Q: What does r2SCAN+rVV10 give for chromium disulfide (CrS2) [R3m]?
A: The convex hull distance ΔE_hull is 177 meV per atom, the cohesive energy Ec is 4.01 eV atom⁻¹ and the mass per unit volume is 3.80 g/cm^3.

Q: What does MACE-MPA-0 (machine-learned potential) give for MgCdZn2S4 [Amm2]?
A: The minimum optical phonon frequency ω_min at the Γ point (imaginary modes negative) is 54.61 cm^-1.

Task: estimate the r2SCAN+rVV10 result for La3Au3Sb4 [I-43d] (600 K).
Answer: ω at 50% κph accumulation (100 nm grains) 33 cm^-1 and ω at 90% κph accumulation (100 nm grains) 68 cm^-1

Task: estimate the r²SCAN result for Pt14CuIn [Amm2].
Answer: In quadrupolar coupling constant CQ (absolute value) 87.7 MHz and max. NQR freq. (In) 14.6 MHz

Q: What does r²SCAN give for Sc2Mg2CuAuZn2 [P-4m2]?
A: The spectral position of the reflectivity minimum is 460 nm and the reflectivity at the bottom of the spectral dip is 33 %.

Task: estimate the r2SCAN + SOC result for holes in the valence band of ScSeS [C2/m] (remark: The undoped crystal's own electrons and holes change the coefficient by 10 μV/K or more up to 10¹⁹ per cm³ at 600 K and up to 10²⁰ at 900 K, and the second set's often at heavier doping and lower temperature too. Those values hang on the gap, and on giving electrons and holes the same relaxation time. r2SCAN usually makes a gap too narrow. HSE06 gives these bands a gap of 0.89 eV).
Answer: maximum power factor divided by relaxation time at room temperature with a Seebeck coefficient magnitude of at least 100 μV/K 23 ×10¹⁰ W/(m K² s)

Q: What does r²SCAN give for V2Rh9Ir [P4/mmm]?
A: The average Bader volume of V is 9.1 Å3, the average Bader volume of Rh is 14.4 Å3 and the average Bader volume of Ir is 15.4 Å3.

Task: estimate the GGA-PBEsol result for Y2AlSi [P2_1/m].
Answer: mean formation energy of a set of vacancies 2.41 eV

Q: What does HSE give for Cs2LiGdI6 [Fm-3m]?
A: The calculated energy gap is 3.8 eV.

Q: What does r2SCAN+rVV10 give for a neutral Sc vacancy in ScSb3S6 [P21/m] (Sc-rich)?
A: The formation energy before relaxation is 7.93 eV.

Q: What does optB88-vdW give for CsLaTe2 [R-3m]?
A: The calculated energy gap is 1.5 eV.

Q: What does WC give for half-Heusler ScPtSb (ε_biax = -3% in the (110) plane, all other strains zero)?
A: The calculated energy gap is 0.6 eV.

Q: What does r2SCAN+rVV10 give for Cs3PaSn2S6 [C2/m]?
A: The density of states effective mass for electrons is 10 m0, the effective conduction band density of states (300 K) is 7.9e+20 cm^-3, the energy separation to the next conduction band is 0.06 eV, the effective hole mass is 0.91 m0, the mdh* is 2.1 m0 and the effective density of states in the valence band at room temperature is 7.8e+19 cm^-3.

Q: What does r²SCAN give for LiB2H7 [P4122]?
A: The atomic volume is 9 A^3/atom.

Task: estimate the r2SCAN + SOC result for SrCuTaS4 [P2_1/m].
Answer: energy separation of the spin-split valence bands 0.00 meV, spin-splitting parameter α of the valence band 0.00 eV Å, conduction-electron spin splitting 0.00 meV and spin-splitting coefficient α for conduction electrons 0.00 eV Å

Q: What does HSE06+D3(BJ) give for C6H14AgN4O12 [P-1] (ε_biax = +2% in the (001) plane, all other strains zero)?
A: The calculated energy gap is 0.0 eV.